BaMgSi in P4/nmm | optB86b-vdW | magnetic moment per formula unit 0.00 μB
Co2ZrEr in Fm-3m | PBEsol+U (remark: doubtful: the run may have ended in a false, metastable or unconverged electronic or spin state; another spin order may be lower) | magnetic moment 3.96 μB per formula unit
PtPdNi in Pmmm | DFT-PBE | total magnetic moment per formula unit 1.46 μB
ZrHfI6 in Pmm2 | r2SCAN+rVV10 | net moment 0.00 μB per formula unit
Co3Ti3Si2Ge in P-6 | MS2 (remark: another spin order may be lower) | magnetic moment per formula unit 1.01 μB
ErOs2Si2 in I4/mmm | DFT-HSE06 (remark: other calculations of this phase find no net moment) | magnetic moment per formula unit 3.13 μB
potassium hexachloromanganate(IV) in Fm-3m | r2SCAN+rVV10 | magnetic moment per formula unit 0.00 μB
Ni9Nb2Ta in I4/mmm | DFT-r2SCAN | net moment 0.00 μB/formula unit